Computed values

When interstitial Mg (Mg<sub>i</sub>) in a-Zr<sub>0.3333</sub>O<sub>0.6667</sub> is calculated with HSE06 (remark: this method failed its lab check; a learned potential made the glass; the carrier often lies away from the defect), the standard deviation over sites of the transition level above valence band (+2/+1) is 0.20 eV and the standard deviation over sites of the transition level above valence band (+1/0) is 0.17 eV.

We ran HSE06 on a La substitutional on Al (La<sub>Al</sub>) in a-Al<sub>0.25</sub>Si<sub>0.125</sub>O<sub>0.625</sub> (remark: this method failed its lab check; a learned potential made the glass; HSE06 spreads holes too much in silica) and found that its standard deviation over sites of the transition level above valence band (+1/0) is 0.34 eV.

We ran HSE06 on F on O's site in amorphous TiO2 (remark: this method failed its lab check; a learned potential made the glass) and found that its standard deviation over sites of the transition level above valence band (+1/0) is 0.24 eV.

We ran HSE06 on interstitial Cl in amorphous MgAl2O4 (remark: this method failed its lab check; a learned potential made the glass) and found that its standard deviation over sites of the transition level above valence band (+1/0) is 0.45 eV, its standard deviation over sites of the transition level above valence band (0/-1) is 0.42 eV and its standard deviation over sites of the transition level above valence band (+1/-1) is 0.37 eV.

We ran HSE06 on a S substitutional on O (S<sub>O</sub>) in a-La<sub>0.1818</sub>Hf<sub>0.1818</sub>O<sub>0.6364</sub> (remark: this method failed its lab check; a learned potential made the glass) and found that its standard deviation over sites of the transition level above valence band (+2/+1) is 0.42 eV, its standard deviation over sites of the transition level above valence band (+1/0) is 0.42 eV, its standard deviation over sites of the transition level above valence band (0/-1) is 0.28 eV and its standard deviation over sites of the transition level above valence band (+2/0) is 0.37 eV.

When interstitial H (H<sub>i</sub>) in a-Zr<sub>0.1667</sub>Si<sub>0.1667</sub>O<sub>0.6667</sub> is calculated with HSE06 (remark: this method failed its lab check; a learned potential made the glass), the standard deviation over sites of the transition level above valence band (+1/-1) is 0.12 eV.

We ran HSE06 on a Ba substitutional on Al (Ba<sub>Al</sub>) in a-Al<sub>0.25</sub>Hf<sub>0.125</sub>O<sub>0.625</sub> (remark: this method failed its lab check; a learned potential made the glass) and found that its standard deviation over sites of the transition level above valence band (0/-1) is 0.29 eV.

When interstitial Au in amorphous Al2O3 is calculated with HSE06 (remark: this method failed its lab check; a learned potential made the glass), the standard deviation over sites of the transition level above valence band (+3/+2) is 0.43 eV, the standard deviation over sites of the transition level above valence band (+2/+1) is 0.45 eV, the standard deviation over sites of the transition level above valence band (+1/0) is 0.39 eV, the standard deviation over sites of the transition level above valence band (0/-1) is 0.37 eV, the standard deviation over sites of the transition level above valence band (+3/+1) is 0.39 eV and the standard deviation over sites of the transition level above valence band (+1/-1) is 0.34 eV.